Simulation summary

DFT-r2SCAN run on Sc₄Al₈H in Amm2, No. 38 finished: net magnetic moment = 0.00 μB per formula unit
vdW-DF-C09 run on CoCu in P2/m, No. 10 (remark: another spin order may be lower) finished: total spin moment per formula unit = 1.49 μB
DFT-PBEsol run on Sc₄CON₂ in P-3m1, No. 164 (remark: the magnetic order is undecided) finished: total magnetic moment = 0.04 μB/formula unit
DFT-PBEsol run on NbReS₃Se in P3m1, No. 156 finished: magnetic moment = 0.34 μB per formula unit
DFT-r2SCAN run on AlMo₃N₅ in P4/nmm, No. 129 finished: total spin moment = 0.00 μB/formula unit
DFT-r2SCAN run on Li4ScTaO6 in Immm finished: magnetic moment = 0.00 μB per formula unit
PBE0 run on Ba₂LaRuO₆ in P-1, No. 2 (remark: another spin order may be lower) finished: total magnetic moment = 3.0 μB per formula unit
r²SCAN+rVV10 run on Np₂OBr₈ in Immm, No. 71 finished: magnetic moment = 4.00 μB/formula unit
DFT-r2SCAN run on Gd₂Th₃O₉ in P-3m1, No. 164 finished: magnetic moment per formula unit = 0.00 μB
vdW-DF2 run on IrSi₃ in P6₃mc, No. 186 finished: net moment per formula unit = 0.00 μB
DFT-r2SCAN run on Ag₂PbGeS₄ in Ama2, No. 40 finished: net magnetic moment = 0.00 μB per formula unit
DFT-r2SCAN run on tetragonal CrB in I41/amd (remark: the magnetic order is undecided) finished: magnetic moment = 0.00 μB/formula unit
DFT-r2SCAN run on ScMn₂ in Fd-3m, No. 227 (remark: doubtful: the run may have ended in a false, metastable or unconverged electronic or spin state; other calculations of this phase find no net moment) finished: total spin moment per formula unit = 1.85 μB
DFT-PBEsol run on Co₃Zn in P4/mmm, No. 123 finished: total spin moment per formula unit = 4.35 μB
MS-PBEl run on Ba₃SrRh₂O₈ in P-3m1, No. 164 (remark: another spin order may be lower) finished: M_tot per f.u. = 2.00 Bohr magnetons
r²SCAN+rVV10 run on NaAgSiS₃ in Cc, No. 9 finished: M_tot per f.u. = 0.00 Bohr magnetons
DFT-r2SCAN run on Fe₄Co₄SiGe₃ in Cm, No. 8 (remark: doubtful: this method may have relaxed the cell to another structure than the given one; another spin order may be lower) finished: magnetic moment = 14.27 μB/formula unit
DFT-r2SCAN run on Mg6RhAg5 in Immm finished: net moment = 0.00 μB/formula unit
DFT-HSE06 run on V₂O₅ in Pmmn, No. 59 finished: total magnetic moment = 0.00 μB/formula unit
r²SCAN+rVV10 run on MnFeO₃(OH) in C2/m, No. 12 finished: magnetic moment = 2.00 μB per formula unit
r²SCAN+rVV10 run on La2Y2NiBi3S in R3m finished: total spin moment per formula unit = 0.00 μB
r²SCAN+rVV10 run on 3R-AgGaO₂ finished: total spin moment = 0.00 μB/formula unit
DFT-HSE06 run on TiPd₆Ge₆ in P6/mmm, No. 191 (remark: another spin order may be lower) finished: total magnetic moment = 1.64 μB/formula unit
DFT-r2SCAN run on NaRuAlH₆ in F-43m, No. 216 finished: magnetic moment per formula unit = 0.00 μB